Computed values

* CuAu-I ordered InGaAs2 in P-4m2: rSCAN unit cell volume 102.1 Å³, number of formula units Z 1